## BaZnGe (#194), p-type carriers
HSE06 + spin-orbit coupling results
Seebeck coefficient at 300 K (doping 1e+18 per cm³): -2 μV/K
Seebeck coefficient at 300 K (doping 1e+19 per cm³): -2 μV/K
Seebeck coefficient at 300 K (doping 1e+21 per cm³): 12 μV/K

## β-Si3N4 (#176), substitutional Ge impurity at the Si site neighboring a substitutional C impurity at the Si site
HSE06 hybrid DFT results
metastable transition level above valence band (-2/-3): 5.46 eV
metastable transition level below conduction band (-2/-3): 0.31 eV

## Sc4MgRu2Ga (#166)
r2SCAN meta-GGA results
states at the Fermi level: 0.46 per eV per atom

## a-Si0.8Ti0.2O2/4H-SiC insulator-semiconductor interface
r2SCAN meta-GGA results
remark: a learned potential made the glass
insulator density: 2.360 g/cm³
insulator's optical permittivity: 2.444